{"formula": "Ba2GeSe", "sg": "Cmcm, no. 63", "xc": "r2SCAN+rVV10", "R(450 nm) [%]": 31, "R(550 nm) [%]": 31, "R(633 nm) [%]": 28, "R(650 nm) [%]": 28}
{"formula": "Sc2MgRh2", "sg": "Immm, no. 71", "xc": "r²SCAN", "R(450 nm) [%]": 49, "R(550 nm) [%]": 51, "R(633 nm) [%]": 51, "R(650 nm) [%]": 51}
{"formula": "Y4AuTe3", "sg": "Cmmm, no. 65", "xc": "r2SCAN+rVV10", "R(450 nm) [%]": 27, "R(550 nm) [%]": 30, "R(633 nm) [%]": 32, "R(650 nm) [%]": 32}
{"formula": "Y5Pd2Te2", "sg": "Cmce", "xc": "r2SCAN+rVV10", "R(450 nm) [%]": 32, "R(550 nm) [%]": 30, "R(633 nm) [%]": 46, "R(650 nm) [%]": 47}